Formula & Symmetry & Functional & Remark & Result \\
\hline
tetragonal Mg2ZnN2 & I4/mmm & DFT-PBEsol & - & density ρ 2.96 g/cm3; energy relative to competing phases 10 meV atom⁻¹ \\
Sr3CrN3 & P63/m & DFT (r2SCAN) & - & density ρ 4.33 g/cm3; energy relative to competing phases -44 meV atom⁻¹; atomization energy per atom 4.30 eV/atom; DOS at the Fermi level 0.12 per eV per atom \\
monoclinic La2CuSi2 & C2/m & DFT (r2SCAN) & - & density ρ 5.81 g/cm3; energy relative to competing phases 73 meV atom⁻¹; atomization energy per atom 4.88 eV/atom; DOS at the Fermi level 0.45 per eV per atom \\
tetragonal TiMo7 & P4/mmm & DFT (r2SCAN) & - & density ρ 9.57 g/cm3; energy relative to competing phases 5 meV atom⁻¹; atomization energy per atom 5.60 eV/atom; DOS at the Fermi level 0.49 per eV per atom \\
rhombohedral LiLaCo26Ni14Al4B12 & R3m & DFT (r2SCAN) & - & density ρ 7.87 g/cm3; energy relative to competing phases 46 meV atom⁻¹; atomization energy per atom 5.10 eV/atom; DOS at the Fermi level 0.62 per eV per atom \\
orthorhombic LiIr3 & Imm2 & DFT (r2SCAN) & - & density ρ 17.82 g/cm3; energy relative to competing phases -43 meV atom⁻¹; atomization energy per atom 5.94 eV/atom; DOS at the Fermi level 0.66 per eV per atom \\
amorphous AsSbS (atomic ratio As:Sb:S = 23:21:56) & - & a learned potential & - & density ρ 3.599 g/cm3; number density n 35.677 atoms/nm³; average coordination 2.467 \\
tetragonal CuInSiTe4 & I-4 & r2SCAN+rVV10 & - & density ρ 5.51 g/cm3; energy relative to competing phases 18 meV atom⁻¹; atomization energy per atom 3.31 eV/atom \\
orthorhombic TiMnSi2 & Pbam & DFT (r2SCAN) & - & density ρ 5.01 g/cm3; energy relative to competing phases -16 meV atom⁻¹; atomization energy per atom 4.89 eV/atom; DOS at the Fermi level 0.31 per eV per atom \\
orthorhombic Ti4Si3O & Cmmm & DFT (r2SCAN) & - & density ρ 4.096 g/cm3; nearest-neighbor distance averaged over all atoms 2.346 angstrom; lattice parameter a 7.233 angstrom; b-axis lattice constant 10.03 angstrom; c 3.262 angstrom; average Si-site bond length (6 nearest neighbors) 2.530 angstrom \\
hexagonal W4AuGeC2 & P-6m2 & DFT-PBEsol & - & density ρ 15.90 g/cm3; nearest-neighbor distance averaged over all atoms 2.269 angstrom; lattice parameter a 3.110 angstrom; c 12.83 angstrom; average W-site bond length (3 nearest neighbors) 2.114 angstrom \\
hexagonal ThZn3 & P63/mmc & DFT (r2SCAN) & - & density ρ 8.94 g/cm3; atomization energy per atom 2.87 eV/atom; DOS at the Fermi level 0.56 per eV per atom \\
orthorhombic Zr3RhO & Cmcm & hybrid DFT (HSE06) & - & density ρ 7.85 g/cm3; energy relative to competing phases 6 meV atom⁻¹ \\
rhombohedral Bi10Se3 & R-3m & r2SCAN+D4 & - & density ρ 8.84 g/cm3; energy relative to competing phases 14 meV atom⁻¹; DOS at the Fermi level 0.09 per eV per atom \\
hexagonal Mg4W3Mo2N10H2 & P63/mmc & r2SCAN+rVV10 & - & density ρ 8.42 g/cm3; energy relative to competing phases 2 meV atom⁻¹; atomization energy per atom 5.62 eV/atom \\
orthorhombic Rb2PtCd & Cmcm & DFT (r2SCAN) & - & density ρ 5.86 g/cm3; energy relative to competing phases 102 meV atom⁻¹; atomization energy per atom 2.17 eV/atom; DOS at the Fermi level 0.28 per eV per atom \\
orthorhombic chromium vanadate & Cmcm & DFT (r2SCAN) & - & density ρ 4.04 g/cm3; energy relative to competing phases -4 meV atom⁻¹; atomization energy per atom 5.75 eV/atom \\
orthorhombic ZnPdRh2O6 & Cmmm & DFT (r2SCAN) & - & density ρ 7.17 g/cm3 \\
triclinic Na6ZnZr3Si2O8(PO4)4 & P1 & r2SCAN+rVV10 & - & density ρ 3.36 g/cm3; energy relative to competing phases 43 meV atom⁻¹; atomization energy per atom 5.76 eV/atom \\
amorphous Al20.3Hf8.5Nb6.8O64.4 & - & r2SCAN+rVV10 & a learned potential made the glass & density ρ 5.211 g/cm3; Young's modulus 130.471 GPa; average coordination number of the cations 5.276; bond length (mean) 1.932 angstrom; formation energy -3.243 eV/atom \\
amorphous Ti23.7Hf5Zr4.7O66.7 & - & r2SCAN+rVV10 & a learned potential made the glass & density ρ 5.038 g/cm3; Young's modulus 138.301 GPa; average coordination number of the cations 5.930; bond length (mean) 2.007 angstrom; formation energy -3.418 eV/atom \\
Mg2CdZn2S5 & I-4m2 & DFT (r2SCAN) & - & density ρ 3.429 g/cm3; nearest-neighbor distance averaged over all atoms 2.398 angstrom; lattice parameter a 3.943 angstrom; c 28.17 angstrom; average S-site bond length (4 nearest neighbors) 2.424 angstrom \\
cubic BaPt3As3 & Pm-3n & DFT (r2SCAN) & - & density ρ 9.63 g/cm3 \\
triclinic Ca10(O2)(PO4)6 & P1 & DFT (r2SCAN) & - & density ρ 3.15 g/cm3; energy relative to competing phases 15 meV atom⁻¹; atomization energy per atom 5.81 eV/atom \\